DFT results

We ran DFT-r2SCAN on MgHfN2 (R-3m) (at 600 K) and found that its κ_L along a in a single 100 nm grain is 7.2 W m⁻¹ K⁻¹, its b-axis lattice thermal conductivity of a single 100 nm grain is 7.2 W m⁻¹ K⁻¹ and its c-axis lattice thermal conductivity of a single 100 nm grain is 3.2 W m⁻¹ K⁻¹.
When Rb2Ni2TeO6 (C2/m) (at T = 300 K) is calculated with r2SCAN+U, the κ_L along a in a single 100 nm grain is 3.2 W m⁻¹ K⁻¹, the b-axis lattice thermal conductivity of a single 100 nm grain is 3.2 W m⁻¹ K⁻¹ and the c-axis lattice thermal conductivity of a single 100 nm grain is 1.7 W m⁻¹ K⁻¹.
We ran r2SCAN+rVV10 on ordered Hg0.5Zn0.5Te (Pmn21) (at T = 300 K) and found that its κ_L along a in a single 100 nm grain is 0.94 W m⁻¹ K⁻¹, its b-axis lattice thermal conductivity of a single 100 nm grain is 0.53 W m⁻¹ K⁻¹ and its c-axis lattice thermal conductivity of a single 100 nm grain is 0.62 W m⁻¹ K⁻¹.
When Ba4CoRe2O12 (R-3m) (at T = 300 K) is calculated with r2SCAN+U, the κ_L along a in a single 100 nm grain is 2.8 W m⁻¹ K⁻¹, the b-axis lattice thermal conductivity of a single 100 nm grain is 2.8 W m⁻¹ K⁻¹ and the c-axis lattice thermal conductivity of a single 100 nm grain is 1.9 W m⁻¹ K⁻¹.
When In4Sb2S9 (P-3c1) (at T = 300 K) is calculated with DFT-r2SCAN, the κ_L along a in a single 100 nm grain is 0.97 W m⁻¹ K⁻¹, the b-axis lattice thermal conductivity of a single 100 nm grain is 0.97 W m⁻¹ K⁻¹ and the c-axis lattice thermal conductivity of a single 100 nm grain is 1.1 W m⁻¹ K⁻¹.
We ran DFT-r2SCAN on MgSeO4 (Pnma) (at T = 300 K) and found that its κ_L along a in a single 100 nm grain is 2.8 W m⁻¹ K⁻¹, its b-axis lattice thermal conductivity of a single 100 nm grain is 2.2 W m⁻¹ K⁻¹ and its c-axis lattice thermal conductivity of a single 100 nm grain is 2.2 W m⁻¹ K⁻¹.
We ran DFT-r2SCAN on α-SrGe(PO4)2 (at T = 600 K) and found that its κ_L along a in a single 100 nm grain is 1.3 W m⁻¹ K⁻¹, its b-axis lattice thermal conductivity of a single 100 nm grain is 2.4 W m⁻¹ K⁻¹ and its c-axis lattice thermal conductivity of a single 100 nm grain is 1.6 W m⁻¹ K⁻¹.
We ran r2SCAN+rVV10 on RbGaS2 (C2/c) (at 300 K) and found that its κ_L along a in a single 100 nm grain is 1.1 W m⁻¹ K⁻¹, its b-axis lattice thermal conductivity of a single 100 nm grain is 1.1 W m⁻¹ K⁻¹ and its c-axis lattice thermal conductivity of a single 100 nm grain is 0.51 W m⁻¹ K⁻¹.
When MnCr2Se3S (Cm) (at T = 300 K) is calculated with DFT-r2SCAN, the κ_L along a in a single 100 nm grain is 2.0 W m⁻¹ K⁻¹, the b-axis lattice thermal conductivity of a single 100 nm grain is 4.8 W m⁻¹ K⁻¹ and the c-axis lattice thermal conductivity of a single 100 nm grain is 2.7 W m⁻¹ K⁻¹.
When Rb2Si4O9 (P63/m) (at T = 600 K) is calculated with DFT-r2SCAN, the κ_L along a in a single 100 nm grain is 2.2 W m⁻¹ K⁻¹, the b-axis lattice thermal conductivity of a single 100 nm grain is 2.2 W m⁻¹ K⁻¹ and the c-axis lattice thermal conductivity of a single 100 nm grain is 4.0 W m⁻¹ K⁻¹.
We ran r2SCAN+rVV10 on MgSn2Se4 (C2/m) (at T = 300 K) and found that its κ_L along a in a single 100 nm grain is 0.65 W m⁻¹ K⁻¹, its b-axis lattice thermal conductivity of a single 100 nm grain is 0.97 W m⁻¹ K⁻¹ and its c-axis lattice thermal conductivity of a single 100 nm grain is 0.73 W m⁻¹ K⁻¹.
We ran r2SCAN+rVV10 on Y2SeS2 (Immm) (at T = 300 K) and found that its κ_L along a in a single 100 nm grain is 7.0 W m⁻¹ K⁻¹, its b-axis lattice thermal conductivity of a single 100 nm grain is 5.7 W m⁻¹ K⁻¹ and its c-axis lattice thermal conductivity of a single 100 nm grain is 2.8 W m⁻¹ K⁻¹.
We ran r2SCAN+rVV10 on AlGeS (R-3m) (at T = 600 K) and found that its κ_L along a in a single 100 nm grain is 9.4 W m⁻¹ K⁻¹, its b-axis lattice thermal conductivity of a single 100 nm grain is 9.4 W m⁻¹ K⁻¹ and its c-axis lattice thermal conductivity of a single 100 nm grain is 0.76 W m⁻¹ K⁻¹.
When CaMnSn (P4/nmm) (at 300 K) is calculated with DFT-r2SCAN, the κ_L along a in a single 100 nm grain is 3.3 W m⁻¹ K⁻¹, the b-axis lattice thermal conductivity of a single 100 nm grain is 3.3 W m⁻¹ K⁻¹ and the c-axis lattice thermal conductivity of a single 100 nm grain is 2.0 W m⁻¹ K⁻¹.
We ran r2SCAN+rVV10 on Ba6PdSe5 (C2/m) (at 600 K) and found that its κ_L along a in a single 100 nm grain is 1.8 W m⁻¹ K⁻¹, its b-axis lattice thermal conductivity of a single 100 nm grain is 1.6 W m⁻¹ K⁻¹ and its c-axis lattice thermal conductivity of a single 100 nm grain is 1.8 W m⁻¹ K⁻¹.
We ran r2SCAN+rVV10 on SrGe2P2 (R-3m) (at 600 K) and found that its κ_L along a in a single 100 nm grain is 2.9 W m⁻¹ K⁻¹, its b-axis lattice thermal conductivity of a single 100 nm grain is 2.9 W m⁻¹ K⁻¹ and its c-axis lattice thermal conductivity of a single 100 nm grain is 1.3 W m⁻¹ K⁻¹.
When ordered BaTe0.5S0.5 (R-3m) (at T = 300 K) is calculated with r2SCAN+rVV10, the κ_L along a in a single 100 nm grain is 2.4 W m⁻¹ K⁻¹, the b-axis lattice thermal conductivity of a single 100 nm grain is 2.4 W m⁻¹ K⁻¹ and the c-axis lattice thermal conductivity of a single 100 nm grain is 2.7 W m⁻¹ K⁻¹.
When InAlO3 (Pnma) (at T = 600 K) is calculated with DFT-r2SCAN, the κ_L along a in a single 100 nm grain is 3.0 W m⁻¹ K⁻¹, the b-axis lattice thermal conductivity of a single 100 nm grain is 2.9 W m⁻¹ K⁻¹ and the c-axis lattice thermal conductivity of a single 100 nm grain is 3.0 W m⁻¹ K⁻¹.
When ZnAlPS (R3m) (at T = 600 K) is calculated with DFT-r2SCAN, the κ_L along a in a single 100 nm grain is 6.2 W m⁻¹ K⁻¹, the b-axis lattice thermal conductivity of a single 100 nm grain is 6.2 W m⁻¹ K⁻¹ and the c-axis lattice thermal conductivity of a single 100 nm grain is 3.8 W m⁻¹ K⁻¹.
We ran DFT-r2SCAN on cadmium thiogallate (CdGa2S4) (at T = 600 K) and found that its κ_L along a in a single 100 nm grain is 1.9 W m⁻¹ K⁻¹, its b-axis lattice thermal conductivity of a single 100 nm grain is 1.9 W m⁻¹ K⁻¹ and its c-axis lattice thermal conductivity of a single 100 nm grain is 2.0 W m⁻¹ K⁻¹.
When BaFe2Se3 (Pm) (at T = 300 K) is calculated with r2SCAN+rVV10, the κ_L along a in a single 100 nm grain is 0.28 W m⁻¹ K⁻¹, the b-axis lattice thermal conductivity of a single 100 nm grain is 0.77 W m⁻¹ K⁻¹ and the c-axis lattice thermal conductivity of a single 100 nm grain is 0.32 W m⁻¹ K⁻¹.
When LaMnO4 (P21/c) (at T = 600 K) is calculated with r2SCAN+U, the κ_L along a in a single 100 nm grain is 1.5 W m⁻¹ K⁻¹, the b-axis lattice thermal conductivity of a single 100 nm grain is 1.1 W m⁻¹ K⁻¹ and the c-axis lattice thermal conductivity of a single 100 nm grain is 1.3 W m⁻¹ K⁻¹.
When double perovskite Sr2TbRuO6 (at T = 600 K) is calculated with DFT-r2SCAN, the κ_L along a in a single 100 nm grain is 1.5 W m⁻¹ K⁻¹, the b-axis lattice thermal conductivity of a single 100 nm grain is 1.5 W m⁻¹ K⁻¹ and the c-axis lattice thermal conductivity of a single 100 nm grain is 1.5 W m⁻¹ K⁻¹.
When CaZnP (C2/m) (at 300 K) is calculated with DFT-r2SCAN, the κ_L along a in a single 100 nm grain is 4.3 W m⁻¹ K⁻¹, the b-axis lattice thermal conductivity of a single 100 nm grain is 3.4 W m⁻¹ K⁻¹ and the c-axis lattice thermal conductivity of a single 100 nm grain is 2.7 W m⁻¹ K⁻¹.
When ScPSe4 (C2/m) (at T = 300 K) is calculated with r2SCAN+rVV10, the κ_L along a in a single 100 nm grain is 2.4 W m⁻¹ K⁻¹, the b-axis lattice thermal conductivity of a single 100 nm grain is 1.3 W m⁻¹ K⁻¹ and the c-axis lattice thermal conductivity of a single 100 nm grain is 0.49 W m⁻¹ K⁻¹.
We ran r2SCAN+U on Cr2F5 (C2/c) (at T = 300 K) and found that its κ_L along a in a single 100 nm grain is 2.0 W m⁻¹ K⁻¹, its b-axis lattice thermal conductivity of a single 100 nm grain is 4.1 W m⁻¹ K⁻¹ and its c-axis lattice thermal conductivity of a single 100 nm grain is 4.0 W m⁻¹ K⁻¹.
When CaY2Ge4O12 (Cmme) (at T = 600 K) is calculated with DFT-r2SCAN, the κ_L along a in a single 100 nm grain is 1.7 W m⁻¹ K⁻¹, the b-axis lattice thermal conductivity of a single 100 nm grain is 1.5 W m⁻¹ K⁻¹ and the c-axis lattice thermal conductivity of a single 100 nm grain is 2.0 W m⁻¹ K⁻¹.
When MgP2O6 (C2/c) (at T = 600 K) is calculated with DFT-r2SCAN, the κ_L along a in a single 100 nm grain is 1.4 W m⁻¹ K⁻¹, the b-axis lattice thermal conductivity of a single 100 nm grain is 1.5 W m⁻¹ K⁻¹ and the c-axis lattice thermal conductivity of a single 100 nm grain is 1.3 W m⁻¹ K⁻¹.
We ran r2SCAN+U on TiGeMoO6 (P-31c) (at T = 300 K) and found that its κ_L along a in a single 100 nm grain is 6.2 W m⁻¹ K⁻¹, its b-axis lattice thermal conductivity of a single 100 nm grain is 6.2 W m⁻¹ K⁻¹ and its c-axis lattice thermal conductivity of a single 100 nm grain is 6.6 W m⁻¹ K⁻¹.
We ran DFT-r2SCAN on ZrF4 (P-1) (at T = 300 K) and found that its κ_L along a in a single 100 nm grain is 2.8 W m⁻¹ K⁻¹, its b-axis lattice thermal conductivity of a single 100 nm grain is 3.0 W m⁻¹ K⁻¹ and its c-axis lattice thermal conductivity of a single 100 nm grain is 2.3 W m⁻¹ K⁻¹.
When WMoSe3S (P3m1) (at T = 600 K) is calculated with r2SCAN+rVV10, the κ_L along a in a single 100 nm grain is 18 W m⁻¹ K⁻¹, the b-axis lattice thermal conductivity of a single 100 nm grain is 18 W m⁻¹ K⁻¹ and the c-axis lattice thermal conductivity of a single 100 nm grain is 0.30 W m⁻¹ K⁻¹.
When Ba2RhNbO6 (P63/mmc) (at 600 K) is calculated with DFT-r2SCAN, the κ_L along a in a single 100 nm grain is 2.1 W m⁻¹ K⁻¹, the b-axis lattice thermal conductivity of a single 100 nm grain is 2.1 W m⁻¹ K⁻¹ and the c-axis lattice thermal conductivity of a single 100 nm grain is 2.2 W m⁻¹ K⁻¹.